DFT results

tetragonal Ca₃Sn₂N₂ (space group I4/mmm, #139) | r²SCAN | computed band gap with spin-orbit coupling: 0.00 eV
orthorhombic Rh₂AuZn₃ (space group Cmmm, #65) | r²SCAN | computed band gap with spin-orbit coupling: 0.00 eV